Computed values

DFT-r2SCAN gives Sc<sub>2</sub>InO (R-3m, #166) a density of electronic states g(E) within roughly 0.2 eV on either side of the Fermi level of 0.295 states/eV per atom, a Fermi-surface average of v<sub>F</sub> of 5.432 10⁵ m/s, a ħω_p (directional average) of 3.966 eV, a Drude ħω_p (ab-plane component) of 4.636 eV, a Drude ħω_p (c-axis component) of 2.048 eV and a directionally averaged resistivity–mean free path product of 19.61 10⁻¹⁶ Ω m². v2-sregTM predicts that MgCdTe<sub>2</sub> (P4/mmm, #123) has a density of electronic states g(E) within roughly 0.2 eV on either side of the Fermi level of 0.290 states/eV per atom and a Fermi-surface average of v<sub>F</sub> of 3.613 10⁵ m/s. DFT-r2SCAN predicts that the (001) surface of LaRh4Ge2 (P42/mnm) (9.7 Å film) has a density of electronic states g(E) within roughly 0.2 eV on either side of the Fermi level of 0.910 states/eV per atom. rSCAN predicts that RuZn3 (Pmmm) has a density of electronic states g(E) within roughly 0.2 eV on either side of the Fermi level of 0.656 states/eV per atom and a Fermi-surface average of v<sub>F</sub> of 4.323 10⁵ m/s.